Calculated properties

* L12 Mn3Ge [Pm-3m], +2.4% uniaxial strain along [001]: HSE06 (remark: doubtful) lowest optical phonon frequency at Γ (imaginary shown as negative) 143.4 cm⁻¹